Calculated properties

Ti2Nb4C3 (P-3m1, No. 164); PBEsol+DMFT; coefficient of the T-linear term in the electronic heat capacity 22.041 mJ/(mol K²)
Co10NiPtAl4 (Imm2, No. 44); PBEsol+DMFT; coefficient of the T-linear term in the electronic heat capacity 118.54 mJ/(mol K²)
ScPdSi(001) slab (Pnma, No. 62), 3.7 Å thick film; PBEsol+DMFT; coefficient of the T-linear term in the electronic heat capacity 7.236 mJ/(mol K²)
CoRuP2 (P21/m, No. 11), ε_[010] = -0.5%, uniaxial; PBEsol+DMFT; coefficient of the T-linear term in the electronic heat capacity 2.900 mJ/(mol K²)
TiIrCoSi(110) slab (F-43m, No. 216), 4.2 Å thick film; PBEsol+DMFT (remark: not the ground state); coefficient of the T-linear term in the electronic heat capacity 11.092 mJ/(mol K²)
PdZnO2 (R-3m), +1.8% shear strain between [1-100] and [0001]; PBEsol+DMFT; coefficient of the T-linear term in the electronic heat capacity 6.720 mJ/(mol K²)
CoAg2CuIn2 (P3m1, No. 156); PBEsol+DMFT; coefficient of the T-linear term in the electronic heat capacity 60.36 mJ/(mol K²)
Cu3TlS6 (Cmmm, No. 65); PBEsol+DMFT; coefficient of the T-linear term in the electronic heat capacity 15.33 mJ/(mol K²)
La2CoAg (P21/m, No. 11), ε_[010] = +0.75%, uniaxial; PBEsol+DMFT; coefficient of the T-linear term in the electronic heat capacity 7.172 mJ/(mol K²)
NdCo2In (Pmma, No. 51); PBEsol+DMFT (remark: doubtful: differences from other cells or methods may come from unequal k-meshes, smearings or other settings); coefficient of the T-linear term in the electronic heat capacity 31.368 mJ/(mol K²)
Ta5MoSi8 (Amm2, No. 38); PBEsol+DMFT; coefficient of the T-linear term in the electronic heat capacity 15.16 mJ/(mol K²)
TiRuSb2O8 (Amm2), on the lattice of TiRuBi2O8; PBEsol+DMFT; coefficient of the T-linear term in the electronic heat capacity 11.84 mJ/(mol K²)
Co2ZrSi2 (Fmmm, No. 69); PBEsol+DMFT; coefficient of the T-linear term in the electronic heat capacity 7.490 mJ/(mol K²)
NiCo6Ag (P4/mmm), at 6 GPa; PBEsol+DMFT; coefficient of the T-linear term in the electronic heat capacity 200.00 mJ/(mol K²)
TiAl3-type VPt3; PBEsol+DMFT; coefficient of the T-linear term in the electronic heat capacity 16.164 mJ/(mol K²)
Mo2Co3Si4 (Imm2, No. 44); PBEsol+DMFT; coefficient of the T-linear term in the electronic heat capacity 22.239 mJ/(mol K²)